| compound | symmetry | functional | result |
|---|---|---|---|
| LaRhZnGe2 | I-4m2 | DFT-r2SCAN | resistivity times mean free path along worst axis 19.9 ×10⁻¹⁶ Ω m² |
| LaNbRuGe2 | I-4m2 | DFT-r2SCAN | resistivity times mean free path along worst axis 20.7 ×10⁻¹⁶ Ω m² |
| Al8Ni4Ca | I4/mmm | DFT-r2SCAN | resistivity times mean free path along worst axis 22.0 ×10⁻¹⁶ Ω m² |
| SnGa3In2 | C2/c | DFT-r2SCAN | resistivity times mean free path along worst axis 11.0 ×10⁻¹⁶ Ω m² |
| FeMnGe | P-62m | DFT-r2SCAN | resistivity times mean free path along worst axis 27.7 ×10⁻¹⁶ Ω m²; spin polarisation of current 73 % |
| Mg11La3 | Immm | DFT-r2SCAN | resistivity times mean free path along worst axis 38.0 ×10⁻¹⁶ Ω m²; spin polarisation of current 21 % |
| ZrTa2Tc3 | P4/mmm | DFT-r2SCAN | resistivity times mean free path along worst axis 15.6 ×10⁻¹⁶ Ω m² |
| AlCu6Sc2 | P-3m1 | DFT-r2SCAN | resistivity times mean free path along worst axis 15.3 ×10⁻¹⁶ Ω m² |
| Ga3PdY | Pnma | DFT-r2SCAN | resistivity times mean free path along worst axis 35.8 ×10⁻¹⁶ Ω m² |
| CaSrSb4 | Pm | r2SCAN+rVV10 | resistivity times mean free path along worst axis 310 ×10⁻¹⁶ Ω m² |
| Ga4RhNi2La | R-3m | DFT-r2SCAN | resistivity times mean free path along worst axis 30.2 ×10⁻¹⁶ Ω m² |
| ReCsCl6 | R-3 | r2SCAN+rVV10 | resistivity times mean free path along worst axis 136 ×10⁻¹⁶ Ω m²; spin polarisation of current 100 % |
| L10 NiCo | P4/mmm | DFT-r2SCAN | resistivity times mean free path along worst axis 7.36 ×10⁻¹⁶ Ω m²; spin polarisation of current 44 % |
| InPt2Y2 | Cmmm | DFT-r2SCAN | resistivity times mean free path along worst axis 24.8 ×10⁻¹⁶ Ω m² |
| La2Pd6P3 | P-62m | DFT-r2SCAN | resistivity times mean free path along worst axis 28.9 ×10⁻¹⁶ Ω m² |
| IrNiTi4 | P4/mmm | DFT-r2SCAN | resistivity times mean free path along worst axis 25.5 ×10⁻¹⁶ Ω m² |
| Y8Ge3Te4Se | R-3m | r2SCAN+rVV10 | resistivity times mean free path along worst axis 33.5 ×10⁻¹⁶ Ω m² |
| Sr2PdPt3Zn4 | P-4m2 | DFT-r2SCAN | resistivity times mean free path along worst axis 36.9 ×10⁻¹⁶ Ω m² |
| Ni4CoO8 | C2/m | r2SCAN+U | resistivity times mean free path along worst axis 42.7 ×10⁻¹⁶ Ω m²; spin polarisation of current 100 % |
| Mg2TcGa3 | R-3m | DFT-r2SCAN | resistivity times mean free path along worst axis 23.4 ×10⁻¹⁶ Ω m²; spin polarisation of current -13 % |
| Ir6FeTi5 | Immm | DFT-r2SCAN | resistivity times mean free path along worst axis 43.8 ×10⁻¹⁶ Ω m²; spin polarisation of current 26 % |
| V12Rh3Si | Pmmm | DFT-r2SCAN | resistivity times mean free path along worst axis 39.7 ×10⁻¹⁶ Ω m² |
| Mg2Cu2Al | Immm | DFT-r2SCAN | resistivity times mean free path along worst axis 18.0 ×10⁻¹⁶ Ω m² |
| PdRuLaGe2 | I-4m2 | DFT-r2SCAN | resistivity times mean free path along worst axis 23.3 ×10⁻¹⁶ Ω m² |